Calculated properties

Crystal  Symmetry  Case  experiment  Functional  Remark  Surface energy [J/m²]
SrNi4In2 intermetallic  I4/mcm, no. 140  (101) surface, t_film = 13.8 Å  -  PBEsol  -  1.2
PrPaC2  R-3m  (01-18) surface  -  r²SCAN  -  1.4
AlC2GeNb4(11-20) slab  P-6m2, no. 187  t_film = 4.7 Å  -  rev-vdW-DF2  doubtful: it includes the strain energy of another functional's geometry  2.6
RuIrPd intermetallic  P3m1, no. 156  (11-20) surface, t_film = 5.4 Å  -  r²SCAN  -  2.7
Sc4WRu5 intermetallic  P4/mmm, no. 123  (110) surface, t_film = 8.9 Å  -  HISS  doubtful: it includes the strain energy of another functional's geometry  2.4
SrAl2H2  P-3m1  (10-11) surface, ending in H over Al  -  r²SCAN  -  0.9
theta-Al2O3(001) slab  C2/m, no. 12  t_film = 10.9 Å  Al2O3 (phase not stated): mean surface energy 0.905 J/m² (face)  PBEsol+D3(BJ)  doubtful: it includes the strain energy of another functional's geometry  2.1
Sc4ZrNi5 intermetallic  P4/mmm, no. 123  (110) surface, t_film = 8.8 Å  -  PBEsol  -  1.4
strontium platinum silicide (SrPtSi)  P213, no. 198  (110) surface, outermost layer Sr, subsurface SrPtSi  -  r²SCAN  -  1.2
lutetium cobalt germanide (Lu4CoGe8)  Pmm2, no. 25  (001) surface, treated as non-magnetic  -  r²SCAN  -  1.2
Nb3Mo2Ru intermetallic  Cmmm, no. 65  (010) surface, t_film = 13.5 Å  -  HISS  doubtful: it includes the strain energy of another functional's geometry  3.0
calcium titanium nitride (CaTiN2)  Pmmn, no. 59  (100) surface, t_film = 7.2 Å  -  HISS  doubtful: it includes the strain energy of another functional's geometry  1.4